DFT results

Crystal  Space group  Theory  Conventional cell volume (26 atoms) [Å³]
monoclinic cobalt titanium sulfide CoTi4S8  C2/m, No. 12  r2SCAN  459.4